ZnGa2Ge2O8 (Cmce) was studied in DFT-HSE06, where its theoretical electronic band gap equals 3.64 eV.
Sr3PtIn3Sn2 (P-62m) (uniaxial strain ∥ [0001]: -1%) was studied in mBEEF, where its theoretical electronic band gap equals 0.00 eV.